Crystal, Symmetry, Functional, vib. entropy (50 K) [J/(mol K)], vib. entropy (100 K) [J/(mol K)], vib. entropy (200 K) [J/(mol K)], vib. entropy (298 K) [J/(mol K)], vib. entropy (600 K) [J/(mol K)], vib. entropy (1000 K) [J/(mol K)]
Ba3In2O6, I4/mmm, r²SCAN, 35, 110, 234, 324, 503, 639
NiSn2F6, P-3, r2SCAN+U+rVV10, 34.2, 91.8, 195.3, 271.8, 419.4, 531.9
MnVP2O7, C2, r2SCAN+U, 11, 45, 118, 183, 330, 458
SrLaON, R3m, r²SCAN, 9.6, 34.8, 81.6, 115.6, 181.2, 231.2
Rb2Cu(H2P2O7)2·2H2O, P-1, r²SCAN, 68, 180, 369, 524, 884, 1206
Mg2MoO4, P4122, r2SCAN+U, 3.5, 18.2, 63.7, 109.2, 212.1, 296.8
La2CuTiS5, Cmc21, r²SCAN, 25.2, 84.6, 195.3, 274.5, 424.8, 538.2
C4H6Mn2O6, P21/c, r2SCAN+U+rVV10, 20, 68, 166, 245, 437, 616
NbVP, Pnma, r²SCAN, 2.7, 15.6, 45.9, 70.2, 118.5, 155.7
MgZnO2, I-42d, r²SCAN, 4.0, 16.8, 46.0, 73.2, 132.8, 181.6
V2O3(SeO4)2, C2/c, r²SCAN, 20, 70, 180, 274, 486, 664
YPdF5, P-1, r²SCAN, 27.3, 71.4, 145.6, 201.6, 313.6, 400.4
C12H12Ag2CoN8, P-421c, r2SCAN+rVV10, 52, 144, 294, 416, 738, 1064
Sc5Pd4Si6, Immm, r²SCAN, 22, 104, 272, 398, 644, 831
KEuPdO3, C2/m, r²SCAN, 13.2, 46.8, 111.0, 159.0, 255.0, 329.4
half-Heusler LiCdAs, F-43m, r²SCAN, 13.2, 36.9, 76.2, 103.2, 153.6, 191.4
Cs3Rh2F9, P63/mmc, r²SCAN, 84, 185, 343, 456, 682, 855
CeOsSi, P4/nmm, r²SCAN, 12.0, 35.7, 73.2, 99.6, 149.4, 187.2
Sr4Ru3O10, Cmce, r²SCAN, 27, 105, 264, 393, 658, 867
Sr3BiO6, R-3, r²SCAN, 25, 81, 186, 267, 428, 552
Li2B3O4F3, P212121, r²SCAN, 16, 47, 110, 172, 320, 455
double perovskite NiMnSc2O6, -, r2SCAN+U, 5, 29, 98, 163, 311, 432
BaZnPF, P4/nmm, r²SCAN, 14.0, 44.8, 96.8, 132.4, 199.6, 250.0
Ag3Mg2PtO6, C2/m, r²SCAN, 25, 76, 174, 258, 439, 586